[PET-OMat-S (machine-learned potential)] Mn5 Sc4 W1 [P4/mmm]: unit cell volume = 154.0 Å³, number of formula units Z = 1
[PET-MAD-S 1.6 (machine-learned potential)] TiCu2Ga [P4/mmm]: volume of the unit cell (4 atoms) = 54.39 Å³
[LDA] Ag1 Cu1 In4 [I422]: unit-cell volume = 235.6 Å³, number of atoms in the cell = 12
[MACE-MPA-0 (machine-learned potential)] rock salt zirconium mononitride: conventional cell volume (8 atoms) = 97.95 Å³, volume per atom = 12.24 Å³
[r2SCAN+rVV10] S7 W3 [R-3m]: unit cell volume (hexagonal axes, Z = 3) = 534.9 Å³
[GGA-PBE] La1 O4 U1 [I41/a]: unit cell volume (Z = 4) = 335.3 Å³, volume per atom = 13.97 Å³
[GGA-PBE] Nb2Mo2Se3S3 [Pm]: unit cell volume = 186.6 Å³, number of formula units Z = 1
[vdW-DF-cx] As1 Ge2 S2 [C2/m]: volume of the conventional unit cell = 436.4 Å³, number of atoms in the cell = 20
[r²SCAN] Ca2LiAuIn4 [Amm2]: conventional cell volume = 381.8 Å³, number of atoms in the cell = 16, volume per atom = 23.86 Å³
[r²SCAN] ordered SrCaSi0.25Ge0.75 [I4mm]: unit-cell volume = 758.3 Å³, number of atoms in the cell = 24, volume per atom = 31.59 Å³
[RPBE] Cd1 Ge2 Na2 Se6 [Cc] (remark: it relaxed far from the starting structure): volume of the conventional unit cell (Z = 4) = 1475 Å³, volume per atom = 33.53 Å³
[MS-PBEl] Lu1 N1 Sc2 [R-3m]: unit-cell volume (hexagonal axes, Z = 3) = 232.8 Å³